Calculated properties

| formula | space group | method | result |
|---|---|---|---|
| Na3Te6Ti2Y | C2/m, #12 | r2SCAN+rVV10 | modulus of the Ti atomic spin moment with SO coupling 0.94 Bohr magnetons; total spin magnetization with SOC 2.01 μB per formula unit |
| Ir3Mn | P63/mmc, #194 | DFT (r2SCAN) | modulus of the Mn atomic spin moment with SO coupling 3.32 Bohr magnetons; modulus of the Ir atomic spin moment with SO coupling 0.15 Bohr magnetons |
| Cu2MnPt8 | C2/m, #12 | DFT (r2SCAN) | modulus of the Mn atomic spin moment with SO coupling 4.02 Bohr magnetons |
| O7P2Ta | Pa-3, #205 | DFT (r2SCAN) | modulus of the Ta atomic spin moment with SO coupling 0.38 Bohr magnetons; total spin magnetization with SOC 0.96 μB per formula unit |
| PbCePuO2 | I4mm | DFT (r2SCAN) | modulus of the Ce atomic spin moment with SO coupling 0.74 Bohr magnetons; modulus of the Pu atomic spin moment with SO coupling 4.10 Bohr magnetons; total spin magnetization with SOC 5.45 μB per formula unit |
| Cm2SiO4(CO3) | P-1 | DFT (r2SCAN) | magnitude of the Cm spin magnetic moment with spin-orbit coupling 6.29 Bohr magnetons |
| niobium triiodide | C2/m, #12 | r2SCAN+rVV10 | modulus of the Nb atomic spin moment with SO coupling 1.13 Bohr magnetons |
| Mn3SbTe3 | P63/m, #176 | r2SCAN+rVV10 | modulus of the Mn atomic spin moment with SO coupling 3.95 Bohr magnetons; modulus of the Sb atomic spin moment with SO coupling 0.34 Bohr magnetons |
| Li2Cu2UTe4 | C2/m | r2SCAN+rVV10 | modulus of the U atomic spin moment with SO coupling 2.06 Bohr magnetons |
| Ga3Ir4NiY2 | P-4m2, #115 | DFT (r2SCAN) | modulus of the Ni atomic spin moment with SO coupling 0.57 Bohr magnetons; total spin magnetization with SOC 0.79 μB per formula unit |
| Bi2CeK3S6 | C2/m, #12 | r2SCAN+rVV10 | modulus of the Ce atomic spin moment with SO coupling 0.99 Bohr magnetons; total spin magnetization with SOC 0.99 μB per formula unit |
| CuEuO8W2 | P-1, #2 | r2SCAN+U | modulus of the Eu atomic spin moment with SO coupling 6.18 Bohr magnetons; modulus of the Cu atomic spin moment with SO coupling 0.25 Bohr magnetons; total spin magnetization with SOC 5.98 μB per formula unit |
| Ce3K3PaSe8 | R-3m, #166 | r2SCAN+rVV10 | modulus of the Ce atomic spin moment with SO coupling 1.00 Bohr magnetons; modulus of the Pa atomic spin moment with SO coupling 0.88 Bohr magnetons; total spin magnetization with SOC 2.04 μB per formula unit |
| HfTi3Zn8 | P3m1, #156 | DFT (r2SCAN) | modulus of the Hf atomic spin moment with SO coupling 0.43 Bohr magnetons; total spin magnetization with SOC 5.34 μB per formula unit |
| NiPt5 | Cmmm | DFT (r2SCAN) | modulus of the Ni atomic spin moment with SO coupling 1.05 Bohr magnetons; modulus of the Pt atomic spin moment with SO coupling 0.19 Bohr magnetons; total spin magnetization with SOC 1.91 μB per formula unit |
| I6Pu2Th | R3m, #160 | r2SCAN+rVV10 | modulus of the Pu atomic spin moment with SO coupling 5.17 Bohr magnetons |
| MnNpO4 | Cmmm, #65 | r2SCAN+U | modulus of the Mn atomic spin moment with SO coupling 3.79 Bohr magnetons; modulus of the Np atomic spin moment with SO coupling 1.38 Bohr magnetons; total spin magnetization with SOC 5.91 μB per formula unit |
| AgO8P2W | C2/m, #12 | r2SCAN+U | modulus of the W atomic spin moment with SO coupling 0.44 Bohr magnetons |
| Mn3Ni12Sb | P4/mmm, #123 | DFT (r2SCAN) | modulus of the Mn atomic spin moment with SO coupling 3.57 Bohr magnetons; total spin magnetization with SOC 17.64 μB per formula unit |
| KCmNb6Cl18 | R3, #146 | r2SCAN+rVV10 | magnitude of the Cm spin magnetic moment with spin-orbit coupling 6.49 Bohr magnetons; total spin magnetization with SOC 6.83 μB per formula unit |
| F8Hg2Mn | C2/m, #12 | r2SCAN+U | modulus of the Mn atomic spin moment with SO coupling 2.50 Bohr magnetons; total spin magnetization with SOC 3.00 μB per formula unit |
| Ba3Fe2O9Pt | P63mc, #186 | r2SCAN+U | modulus of the Pt atomic spin moment with SO coupling 0.16 Bohr magnetons |
| AlCoIrO6 | P-31c, #163 | r2SCAN+U | modulus of the Co atomic spin moment with SO coupling 2.62 Bohr magnetons; modulus of the Ir atomic spin moment with SO coupling 0.53 Bohr magnetons |
| La2CePt3Sn3 | Amm2 | DFT (r2SCAN) | modulus of the Ce atomic spin moment with SO coupling 0.98 Bohr magnetons; total spin magnetization with SOC 1.13 μB per formula unit |